First-principles data

PdGaGe [F-43m]
functional: r2SCAN meta-GGA
unit cell volume (12 atoms): 211.0 Å³

Au$_{2}$Sb [P6$_{3}$/mmc, #194]
functional: DFT (PBEsol)
unit cell volume: 127.5 Å³
number of formula units Z: 2
volume per atom: 21.25 Å³

hexagonal CdTe
functional: DFT (PBE)
unit cell volume (Z = 2): 145.1 Å³

Na$_{2}$PbSiSe$_{4}$ [I$\bar{4}$2m, #121]
functional: PET-MAD-S 1.6 (machine-learned potential)
unit cell volume (16 atoms): 494.9 Å³
volume per atom: 30.93 Å³

NaBiSe$_{2}$ [R$\bar{3}$m, #166]
functional: HSE12s
unit cell volume (hexagonal axes, 12 atoms): 322.3 Å³

ThTc2Si2 [I4/mmm]
functional: r2SCAN meta-GGA
unit cell volume: 177.7 Å³
number of formula units Z: 2

NaAg2Te2 [P-3m1]
functional: r2SCAN meta-GGA
unit cell volume: 136.8 Å³
number of atoms in the cell: 5

Sc2GeSiO7 [Cm]
functional: DFT (PBE)
unit cell volume (22 atoms): 270.4 Å³

K2MnP2 [Ibam]
functional: r2SCAN meta-GGA
unit cell volume (Z = 4): 553.8 Å³

GaPN2 [Cc]
functional: HSE06 hybrid DFT
unit cell volume (Z = 4): 200.2 Å³
volume per atom: 12.51 Å³

MnPt$_{5}$Se [P4/mmm, #123]
functional: r2SCAN meta-GGA
unit cell volume (7 atoms): 113.7 Å³

RuNi$_{5}$ [Pmmn, #59]
functional: CHGNet 0.3.0 (machine-learned potential)
unit cell volume (12 atoms): 135.4 Å³
volume per atom: 11.29 Å³

PbMg$_{4}$SeTe$_{4}$ [I4/mmm, #139]
functional: DFT (PBEsol)
unit cell volume (20 atoms): 526.4 Å³

alpha-BeH$_{2}$
functional: r2SCAN meta-GGA
unit cell volume (Z = 12): 280.4 Å³

Nd$_{2}$Pd$_{3}$Sb$_{4}$ [Pnma, #62]
functional: r2SCAN+rVV10
unit cell volume (36 atoms): 835.9 Å³

Cr$_{3}$Sn [Pm$\bar{3}$n, #223]
functional: r2SCAN meta-GGA
unit cell volume (8 atoms): 107.6 Å³